Simulation summary

r2SCAN+rVV10 gives In(101) on ZrSi2(111) (C49 structure) a work of separation of 1.16 J/m², a work of adhesion (at most twice the metal's surface energy) of 1.03 J/m², a contact angle of 0 degrees and a spacing of 1.87 Å.

DFT-r2SCAN predicts that P in place of Si at the interface of TiSi(001) on Si(111) (1.95×10¹⁴ per cm²) (remark: the contact is strongly strained; an idealized interface; this method failed its lab check) has a segregation energy (from the interior of Si) of -1.38 eV, a segregation energy (from the interior of TiSi) of -0.61 eV and a partition energy (inside TiSi less inside Si) of -0.77 eV.